Calculations on Cu2CdSiTe2S2 [C2] with DFT (r2SCAN) yield a rate of change of the band gap with pressure of 55.8 meV/GPa, a calculated change in band gap per unit volumetric strain of -3.63 eV, a calculated volume deformation potential of the minimum direct band gap of -3.63 eV and a bulk modulus B of 65.1 GPa.
With DFT (r2SCAN), we obtain for PdGeF6 [R-3] a rate of change of the band gap with pressure of 19.0 meV/GPa, a calculated change in band gap per unit volumetric strain of -0.65 eV, a calculated volume deformation potential of the minimum direct band gap of -0.88 eV, a logarithmic volume derivative of the magnetic moment of -0.04 and a bulk modulus B of 34.3 GPa.
Calculations on ErHO12P4 [#14] with DFT (r2SCAN) (remark: 4f levels left out) yield a rate of change of the band gap with pressure of 76.7 meV/GPa, a calculated change in band gap per unit volumetric strain of -2.88 eV, a calculated volume deformation potential of the minimum direct band gap of -3.56 eV and a bulk modulus B of 37.6 GPa.
Calculations on Ba2O6VZr [#139] with r²SCAN+U yield a rate of change of the band gap with pressure of -18.0 meV/GPa, a calculated change in band gap per unit volumetric strain of 2.97 eV, a calculated volume deformation potential of the minimum direct band gap of 2.97 eV, a logarithmic volume derivative of the magnetic moment of 0.65 and a bulk modulus B of 166 GPa.
Calculations on Ge2HfO8Zr [#119] with DFT (r2SCAN) yield a rate of change of the band gap with pressure of 32.8 meV/GPa, a calculated change in band gap per unit volumetric strain of -7.04 eV, a calculated volume deformation potential of the minimum direct band gap of -7.04 eV and a bulk modulus B of 215 GPa.
With r²SCAN+rVV10, we obtain for Cs3Cu2Cl5 [Pnma] a rate of change of the band gap with pressure of 169 meV/GPa, a calculated change in band gap per unit volumetric strain of -2.99 eV, a calculated volume deformation potential of the minimum direct band gap of -3.07 eV and a bulk modulus B of 17.7 GPa.
With DFT (r2SCAN), we obtain for LaRhSe3 [#62] a rate of change of the band gap with pressure of -1.0 meV/GPa, a calculated change in band gap per unit volumetric strain of 0.08 eV, a calculated volume deformation potential of the minimum direct band gap of 0.12 eV and a bulk modulus B of 84.1 GPa.
Calculations on GaGeSe [#166] with r²SCAN+rVV10 yield a rate of change of the band gap with pressure of -27.9 meV/GPa, a calculated change in band gap per unit volumetric strain of 0.95 eV, a calculated volume deformation potential of the minimum direct band gap of 0.95 eV and a bulk modulus B of 33.9 GPa.
With DFT (r2SCAN), we obtain for CaGe2N4Sr [#82] a rate of change of the band gap with pressure of 37.0 meV/GPa, a calculated change in band gap per unit volumetric strain of -4.14 eV, a calculated volume deformation potential of the minimum direct band gap of -4.14 eV and a bulk modulus B of 112 GPa.
Calculations on BaC2S2O6F6 [C2/c] with r²SCAN+rVV10 yield a rate of change of the band gap with pressure of 111 meV/GPa, a calculated change in band gap per unit volumetric strain of -1.67 eV, a calculated volume deformation potential of the minimum direct band gap of -1.67 eV and a bulk modulus B of 15.1 GPa.
With r²SCAN+U, we obtain for AgMnO8P2 [#12] a rate of change of the band gap with pressure of 14.0 meV/GPa, a calculated change in band gap per unit volumetric strain of -1.01 eV, a logarithmic volume derivative of the magnetic moment of 0.06 and a bulk modulus B of 71.7 GPa.
Calculations on CdO2Zn [#160] with DFT (r2SCAN) yield a rate of change of the band gap with pressure of 1.0 meV/GPa, a calculated change in band gap per unit volumetric strain of -0.12 eV, a calculated volume deformation potential of the minimum direct band gap of -0.12 eV and a bulk modulus B of 119 GPa.